- monoclinic AgSrAs (#11): r2SCAN minimum silver–arsenic bond distance d_min 2.76 Å, minimum strontium–arsenic bond distance d_min 3.11 Å
- triclinic AlRbAs2O7 (#2), electron carriers: HSE06 + SOC 600 K Seebeck coefficient when doped to 1e+18 carriers per cubic centimeter -488 μV K⁻¹, 600 K Seebeck coefficient when doped to 1e+19 carriers per cubic centimeter -293 μV K⁻¹, 600 K Seebeck coefficient when doped to 1e+20 carriers per cubic centimeter -121 μV K⁻¹
- chalcopyrite magnesium germanium diarsenide, at 1.5 GPa: r2SCAN frequency of the lowest Γ-point optical mode (negative values denote imaginary frequencies) 73.50 1/cm
- tetragonal Nb5Ca3Ba8O24 (#139): r2SCAN 5p orbital population per Ba atom (occupied states) 5.9, occupied Ba 5p band center relative to the Fermi level -10.69 eV, 4d orbital population per Nb atom (occupied states) 2.6, occupied Nb 4d band center relative to the Fermi level -3.18 eV, 2p orbital population per O atom (occupied states) 5.1, occupied O 2p band center relative to the Fermi level -1.69 eV
- LaAcSn6 (P4/mmm): r2SCAN average Bader volume of La 23.2 Å³, average Bader volume of Ac 25.8 Å³, average Bader volume of Sn 30.0 Å³
- rhombohedral Sn3S4 (#166), electron carriers: HSE06 + SOC 300 K Seebeck coefficient when doped to 1e+18 carriers per cubic centimeter 10 μV K⁻¹, 300 K Seebeck coefficient when doped to 1e+19 carriers per cubic centimeter 10 μV K⁻¹, 300 K Seebeck coefficient when doped to 1e+20 carriers per cubic centimeter 8 μV K⁻¹, 300 K Seebeck coefficient when doped to 1e+21 carriers per cubic centimeter -9 μV K⁻¹
- monoclinic Zr2Ac5O12 (#12): r2SCAN magnetization 0.035 T, spin polarization ratio at the Fermi level -93 %
- Fe2GaV (Fm-3m), -0.75% biaxial strain in the (001) plane: r2SCAN V/N 11 Å³/atom
- KBiSe2 (R-3m): r²SCAN+rVV10 shifted to the HSE06 gap index of refraction at 589 nm for light polarized perpendicular to the c-axis 3.70, c-axis refractive index at 589 nm 3.14
- hexagonal InMg2 (#189), on the lattice of Mg2Ge: rSCAN D(E) averaged from about 0.2 eV below to about 0.2 eV above EF 0.436 states/eV per atom
- cubic perovskite CsCdF3 (Pm-3m), (110) surface, ending in half a plane of F over CsCdF, from the bulk band edges: r2SCAN surface EA 3.6 eV
- monoclinic In2CuSe3I (#8): r²SCAN+rVV10 energy separation between the two highest valence bands 0.04 eV
- orthorhombic NbCu3Te2S2 (#35): r²SCAN shifted to the HSE06 gap computed offset of the absorption onset above the band gap 0.69 eV, threshold energy for direct absorption of 10 per micrometer 2.63 eV, α at 589 nm (direct transitions only) 0.00 per μm, ideal solar conversion efficiency of a 0.5 micron thick PV cell without phonon-assisted absorption 10.4 %
- Li2B2O4(OH)4 (P21/c): r²SCAN+rVV10 shifted to the HSE06 gap n(0) 1.54, ion-clamped dielectric constant 2.38, optical constant n at 589 nm 1.55, Δn (long-wavelength limit) 0.122, refractive-index anisotropy at 589 nm 0.128, constringence 78
- hexagonal GaYO3 (#185): r2SCAN D_calc 5.58 g/cm3, cohesive energy of the solid 6.09 eV per atom
- rhombohedral Ga4ZnAs4S (#160), point defect As(S), in the growth that favours it most: r²SCAN with HSE06 band edges E_f(q = 0, EF = E_VBM) 0.23 eV, E_f(q = -1, EF = E_VBM) 0.27 eV
- rhombohedral MoYF6 (#148): HSE06 size of the largest magnetic moment inside any molybdenum atomic sphere 1.76 μ_B
- tetragonal Sn3Pd4YBa2 (#115): r2SCAN optical dielectric constant (real part, 633 nm) -3.1, imaginary permittivity ε″ at 633 nm 9.6
- tetragonal InCd2AgS4 (#121), at 300 K: r²SCAN+rVV10 κ_lat (a axis) 1.7 W/(m·K), b-axis lattice thermal conductivity 1.7 W/(m·K), κL along c 2.0 W/(m·K)
- hexagonal RhNiY (#187): HSE06 frequency of the lowest Γ-point optical mode (negative values denote imaginary frequencies) 124.3 1/cm
- hexagonal La5Si3O (#193): r2SCAN ΔEf -1.3 eV per atom
- tetragonal OsRuGd2P2O2 (#115): r2SCAN 5d orbital population per Gd atom (occupied states) 1.4, occupied Gd 5d band center relative to the Fermi level -4.37 eV, 4f orbital population per Gd atom (occupied states) 7.1, occupied Gd 4f band center relative to the Fermi level -4.79 eV, 4d orbital population per Ru atom (occupied states) 7.5, occupied Ru 4d band center relative to the Fermi level -2.75 eV
- CaCu5-type ThIr5(10-10) covered by α-Al(110), lattice match 2: r²SCAN+rVV10 work of separation W_sep 4.80 J/m2, shortest nearest-neighbor distance across the interface 2.39 Å, Φ(Al) − Φ(ThIr5) -1.33 eV
- tetragonal VTl2SCl5 (#107), on the lattice of Tl2TaSCl5: BLYP me* 2.46 m_e